{"compound": "In₂Te₂S", "space_group": "#109", "method": "r2SCAN+rVV10", "conduction-band density-of-states effective mass [m0]": 0.29, "conduction band effective density of states N_c at 300 K [cm⁻³]": 3.9e+18, "energy separation to the next conduction band [eV]": 0.15, "hole eff. mass [m0]": 0.44, "m_h* (DOS) [m0]": 1.7, "effective DOS N_v (T = 300 K) [cm⁻³]": 5.4e+19}
{"compound": "SrSn₂Se₃", "space_group": "#71", "method": "r2SCAN+rVV10", "conduction-band density-of-states effective mass [m0]": 0.52, "conduction band effective density of states N_c at 300 K [cm⁻³]": 9.3e+18, "energy separation to the next conduction band [eV]": 0.45, "hole eff. mass [m0]": 0.17, "m_h* (DOS) [m0]": 0.30, "effective DOS N_v (T = 300 K) [cm⁻³]": 4.2e+18}
{"compound": "Rb₅H₄At", "space_group": "#12", "method": "r2SCAN+rVV10", "conduction-band density-of-states effective mass [m0]": 1.2, "conduction band effective density of states N_c at 300 K [cm⁻³]": 3.1e+19, "energy separation to the next conduction band [eV]": 0.45, "hole eff. mass [m0]": 3.0, "m_h* (DOS) [m0]": 3.7, "effective DOS N_v (T = 300 K) [cm⁻³]": 1.8e+20}
{"compound": "PdRuF₆", "space_group": "#148", "method": "r²SCAN", "conduction-band density-of-states effective mass [m0]": 7.9, "conduction band effective density of states N_c at 300 K [cm⁻³]": 5.6e+20, "separation between the lowest conduction band and the next one of the same spin [eV]": 0.02, "hole eff. mass [m0]": 3.1, "m_h* (DOS) [m0]": 4.8, "effective DOS N_v (T = 300 K) [cm⁻³]": 2.6e+20}
{"compound": "NaNd₂RuO₆", "space_group": "#14", "method": "r²SCAN", "conduction-band density-of-states effective mass [m0]": 4.7, "conduction band effective density of states N_c at 300 K [cm⁻³]": 2.5e+20, "separation between the lowest conduction band and the next one of the same spin [eV]": 0.08, "hole eff. mass [m0]": 5.5, "m_h* (DOS) [m0]": 5.5, "effective DOS N_v (T = 300 K) [cm⁻³]": 3.2e+20}
{"compound": "CaAlNpO₆", "space_group": "#163", "method": "r²SCAN", "conduction-band density-of-states effective mass [m0]": 15, "conduction band effective density of states N_c at 300 K [cm⁻³]": 1.4e+21, "energy separation to the next conduction band [eV]": 0.00, "hole eff. mass [m0]": 3.7, "m_h* (DOS) [m0]": 3.8, "effective DOS N_v (T = 300 K) [cm⁻³]": 1.9e+20}
{"compound": "RbTl2UBr6", "space_group": "R3", "method": "r2SCAN+U", "conduction-band density-of-states effective mass [m0]": 5.1, "conduction band effective density of states N_c at 300 K [cm⁻³]": 2.9e+20, "separation between the lowest conduction band and the next one of the same spin [eV]": 0.03, "ΔE from CBM to opposite-spin CBM [eV]": 0.12, "m_h* (DOS) [m0]": 17, "effective DOS N_v (T = 300 K) [cm⁻³]": 1.8e+21}
{"compound": "LaReCdH₆", "space_group": "#216", "method": "r²SCAN", "conduction-band density-of-states effective mass [m0]": 2.3, "conduction band effective density of states N_c at 300 K [cm⁻³]": 8.9e+19, "energy separation to the next conduction band [eV]": 1.51, "hole eff. mass [m0]": 5.3, "m_h* (DOS) [m0]": 13, "effective DOS N_v (T = 300 K) [cm⁻³]": 1.1e+21}